FrBi(SeO4)2 [R-3]
functional: r²SCAN shifted to the HSE06 gap + SOC
refractive index at long wavelengths: 1.75
electronic permittivity: 3.07
refractive index at 589 nm: 1.79
birefringence at long wavelengths: 0.018
birefringence at 589 nm: 0.020
Abbe number: 24

MgMnO3 [Pnma]
functional: r²SCAN+U shifted to the HSE06 gap
refractive index at long wavelengths: 2.50
electronic permittivity: 6.26
refractive index at 589 nm: 2.73
birefringence at long wavelengths: 0.090
birefringence at 589 nm: 0.162
onset of direct absorption at 1 per μm: 2.82 eV

Tl2DyBiSe4 [P2/m]
functional: r²SCAN+rVV10 shifted to the HSE06 gap
refractive index at long wavelengths: 3.30
electronic permittivity: 10.9
refractive index at 589 nm: 4.11
birefringence at long wavelengths: 0.132
birefringence at 589 nm: 0.238
onset of direct absorption at 1 per μm: 1.74 eV

Ba2PrRuO6 [C2/m]
functional: r²SCAN shifted to the HSE06 gap
refractive index at long wavelengths: 2.24
electronic permittivity: 5.02
refractive index at 589 nm: 2.37
birefringence at long wavelengths: 0.026
birefringence at 589 nm: 0.044
onset of direct absorption at 1 per μm: 2.98 eV

MgCd2ZnO4 [Imma]
functional: r²SCAN shifted to the HSE06 gap
refractive index at long wavelengths: 2.09
electronic permittivity: 4.36
refractive index at 589 nm: 2.17
birefringence at long wavelengths: 0.012
birefringence at 589 nm: 0.013
onset of direct absorption at 1 per μm: 3.23 eV

MnInBrCl2 [P2_1/m]
functional: r²SCAN+U+rVV10 shifted to the HSE06 gap
refractive index at long wavelengths: 2.02
electronic permittivity: 4.06
refractive index at 589 nm: 2.10
birefringence at long wavelengths: 0.075
birefringence at 589 nm: 0.093
Abbe number: 16

NaBaEuSi3O9 [P212121]
functional: r²SCAN shifted to the HSE06 gap
refractive index at long wavelengths: 1.63
electronic permittivity: 2.65
refractive index at 589 nm: 1.64
birefringence at long wavelengths: 0.015
birefringence at 589 nm: 0.017
Abbe number: 60

KPCl6 [F-43m]
functional: r²SCAN+rVV10 shifted to the HSE06 gap
refractive index at long wavelengths: 1.76
electronic permittivity: 3.08
refractive index at 589 nm: 1.79
onset of direct absorption at 1 per μm: 3.39 eV
theoretical onset above band gap: 0.98 eV
onset of direct absorption at 10 per μm: 4.28 eV

Cs2Bi2ZnS5 [Pnma]
functional: r²SCAN shifted to the HSE06 gap + SOC
refractive index at long wavelengths: 2.66
electronic permittivity: 7.09
refractive index at 589 nm: 3.06
birefringence at long wavelengths: 0.276
birefringence at 589 nm: 0.463
onset of direct absorption at 1 per μm: 1.85 eV

RbLiBiF6 [P-31c]
functional: r²SCAN shifted to the HSE06 gap
refractive index at long wavelengths: 1.52
electronic permittivity: 2.31
refractive index at 589 nm: 1.55
birefringence at long wavelengths: 0.027

CsCaI2Br [P4/mmm]
functional: r²SCAN shifted to the HSE06 gap + SOC
refractive index at long wavelengths: 1.80
electronic permittivity: 3.26
refractive index at 589 nm: 1.85
birefringence at long wavelengths: 0.027
birefringence at 589 nm: 0.033
Abbe number: 27

β-Y2Si2O7 [C2/m]
functional: r²SCAN shifted to the HSE06 gap
refractive index at long wavelengths: 1.71
electronic permittivity: 2.91
refractive index at 589 nm: 1.72
birefringence at long wavelengths: 0.051
birefringence at 589 nm: 0.053
Abbe number: 64
experiment: Y2Si2O7 (phase not stated): refractive index = 1.738 (at 589 nm, middle principal value)

C12H34Cl2N4O2P2Pt [P-1]
functional: r²SCAN+rVV10 shifted to the HSE06 gap
refractive index at long wavelengths: 1.69
electronic permittivity: 2.84
refractive index at 589 nm: 1.71
birefringence at long wavelengths: 0.032
birefringence at 589 nm: 0.031
Abbe number: 42

C8H12Ag2FeN4O2S2 [P2_1/c]
functional: r²SCAN+rVV10 shifted to the HSE06 gap
refractive index at long wavelengths: 1.84
electronic permittivity: 3.38
refractive index at 589 nm: 1.90
birefringence at long wavelengths: 0.186
birefringence at 589 nm: 0.214
Abbe number: 18

RbGdCdS3 [Cmcm]
functional: r²SCAN+rVV10 shifted to the HSE06 gap
refractive index at long wavelengths: 2.19
electronic permittivity: 4.81
refractive index at 589 nm: 2.29
birefringence at long wavelengths: 0.111
birefringence at 589 nm: 0.132
Abbe number: 16

CsK3Cu2As2 [Pm]
functional: r²SCAN+rVV10 shifted to the HSE06 gap
refractive index at long wavelengths: 2.50
electronic permittivity: 6.27
refractive index at 589 nm: 3.05
birefringence at long wavelengths: 0.367
birefringence at 589 nm: 1.001
onset of direct absorption at 1 per μm: 1.93 eV

Tl2CaPaTe4 [P2/m]
functional: r²SCAN+rVV10 shifted to the HSE06 gap
refractive index at long wavelengths: 3.10
electronic permittivity: 9.59
refractive index at 589 nm: 2.97
birefringence at long wavelengths: 0.789
birefringence at 589 nm: 0.741
onset of direct absorption at 1 per μm: 1.14 eV

Tl2ErInI6 [R3]
functional: r²SCAN+rVV10 shifted to the HSE06 gap
refractive index at long wavelengths: 2.22
electronic permittivity: 4.91
refractive index at 589 nm: 2.36
birefringence at long wavelengths: 0.076
birefringence at 589 nm: 0.094
Abbe number: 11

C8H8EuNO9 [P-1]
functional: r²SCAN+rVV10 shifted to the HSE06 gap
refractive index at long wavelengths: 1.72
electronic permittivity: 2.96
refractive index at 589 nm: 1.78
birefringence at long wavelengths: 0.302
birefringence at 589 nm: 0.347
onset of direct absorption at 1 per μm: 2.72 eV

Rb2RhS2 [Immm]
functional: r²SCAN+rVV10 shifted to the HSE06 gap
refractive index at long wavelengths: 2.85
electronic permittivity: 8.12
birefringence at long wavelengths: 1.862
birefringence at 589 nm: 2.145
onset of direct absorption at 1 per μm: 1.42 eV

AcScO3 [Imma]
functional: r²SCAN shifted to the HSE06 gap
refractive index at long wavelengths: 2.05
electronic permittivity: 4.19
refractive index at 589 nm: 2.08
birefringence at long wavelengths: 0.030
birefringence at 589 nm: 0.031
Abbe number: 44

Ba2CdBiSb [Cmc21]
functional: r²SCAN shifted to the HSE06 gap + SOC
refractive index at long wavelengths: 3.47
electronic permittivity: 12.0
refractive index at 589 nm: 4.20
birefringence at long wavelengths: 0.075
birefringence at 589 nm: 0.221
onset of direct absorption at 1 per μm: 0.69 eV

CuGaAlO4 [P4_122]
functional: r²SCAN shifted to the HSE06 gap
refractive index at long wavelengths: 1.87
electronic permittivity: 3.50
refractive index at 589 nm: 1.90
birefringence at long wavelengths: 0.133
birefringence at 589 nm: 0.156
Abbe number: 33

Rb2PtC2 [P-3m1]
functional: r²SCAN shifted to the HSE06 gap + SOC
refractive index at long wavelengths: 2.54
electronic permittivity: 6.47
refractive index at 589 nm: 3.26
birefringence at long wavelengths: 1.498
birefringence at 589 nm: 2.839
onset of direct absorption at 1 per μm: 1.49 eV

ZnHPO4·H2O [P-1]
functional: r²SCAN+rVV10 shifted to the HSE06 gap
refractive index at long wavelengths: 1.60
electronic permittivity: 2.55
refractive index at 589 nm: 1.61
birefringence at long wavelengths: 0.012
birefringence at 589 nm: 0.012
Abbe number: 81

Na4Sr2GeP4 [Cc]
functional: r²SCAN+rVV10 shifted to the HSE06 gap
refractive index at long wavelengths: 2.59
electronic permittivity: 6.70
refractive index at 589 nm: 2.90
birefringence at long wavelengths: 0.046
birefringence at 589 nm: 0.102
onset of direct absorption at 1 per μm: 1.55 eV

Cs2PbMnBr6 [P-3m1]
functional: r²SCAN+U+rVV10 shifted to the HSE06 gap
refractive index at long wavelengths: 1.89
electronic permittivity: 3.58
refractive index at 589 nm: 1.95
birefringence at long wavelengths: 0.056
birefringence at 589 nm: 0.062
Abbe number: 23

Li2EuGeSe4 [I-42m]
functional: r²SCAN shifted to the HSE06 gap
refractive index at long wavelengths: 2.33
electronic permittivity: 5.45
refractive index at 589 nm: 2.50
birefringence at long wavelengths: 0.036
birefringence at 589 nm: 0.064
onset of direct absorption at 1 per μm: 1.90 eV

KNa2Sb [Fm-3m]
functional: r²SCAN+rVV10 shifted to the HSE06 gap
refractive index at long wavelengths: 2.69
electronic permittivity: 7.23
refractive index at 589 nm: 3.25
onset of direct absorption at 1 per μm: 1.54 eV
theoretical onset above band gap: 0.04 eV
onset of direct absorption at 10 per μm: 2.61 eV